DFT results

- La3YAu2 (space group No. 26): r2SCAN meta-GGA formation enthalpy -0.63 eV/atom
- Y3Al3Si2 (space group No. 63): r2SCAN meta-GGA density of states at the Fermi level 0.40 per eV per atom
- LaSeS (space group I4/mmm): r2SCAN meta-GGA elastic constant C11 136 GPa, elastic constant C12 52.7 GPa, elastic constant C13 43.6 GPa, elastic constant C33 146 GPa, elastic constant C44 38.2 GPa, elastic constant C66 27.1 GPa
- BaEr2NiO5 (space group No. 71): HSE06 hybrid DFT (remark: doubtful) theoretical VBM–CBM gap 2.57 eV
- GdRuCu (space group No. 74): r2SCAN meta-GGA unscreened plasma energy of the conduction electrons 4.16 eV, smallest principal Drude plasma energy ħω_p 3.38 eV, ħω of the lowest plasmon 13.28 eV, plasmonic FOM (−Re ε/Im ε) at 633 nm 0.05, solar absorptance of an opaque sample 39 %, daylight transmittance of a 10 nm film 18 %
- YInTe2 (space group No. 38): r2SCAN+rVV10 hole effective mass along [010] 0.096 m₀, hole eff. mass (a direction) 0.096 m₀, c-axis hole effective mass 3.5 m₀
- HfRh2Cu (space group No. 225): HSE06 hybrid DFT lowest optical phonon frequency at Γ (imaginary shown as negative) 151.2 cm^-1
- Sc4PtCu2Al (space group No. 166): r2SCAN+SOC (remark: doubtful: it includes the strain energy of another functional's geometry) formation enthalpy -0.64 eV/atom
- Lu6Y6Ni2CuGa3Ge6 (space group Pm), (101) surface: RPBE (remark: on the second side of (101), next to Lu and Ni) RPBE activation energy for N2* dissociation 0.55 eV
- MgMn(CO3)2 (space group No. 148), (10-11)-oriented surface, outermost layer half a layer of MgO2, subsurface CO: r2SCAN+U Δz of surface Mg (positive away from the slab center) -0.34 Å
- Mo3Se4S2 (space group No. 156): r2SCAN+rVV10 and r2SCAN Fröhlich α (holes) 0.030, hole-polaron binding energy Eb 1.1 meV, polaron mass for holes 1.0 m₀
- LiBiO3 (space group R3c): DFT (PBEsol) lowest optical phonon frequency at Γ (imaginary shown as negative) 153.3 cm^-1
- Al2B3N3P2 (space group No. 119): MS-B86bl (remark: doubtful: it includes the strain energy of another functional's geometry) formation enthalpy -0.31 eV/atom
- BaGaNbO5 (space group C2/c), electrons: HSE06+SOC highest power factor normalised by the relaxation time at 300 K 13 ×10¹⁰ W/(m K² s), highest power factor normalised by the relaxation time at 600 K 31 ×10¹⁰ W/(m K² s), highest power factor normalised by the relaxation time at 900 K 49 ×10¹⁰ W/(m K² s)
- SrAl2Y (space group No. 225): DFT (PBEsol) Debye temperature from elastic constants 319.6 K
- Ta5MnFe4 (space group No. 123): r2SCAN meta-GGA average QTAIM atomic volume of Ta 14.6 Å³, average QTAIM atomic volume of Mn 13.8 Å³, average QTAIM atomic volume of Fe 14.0 Å³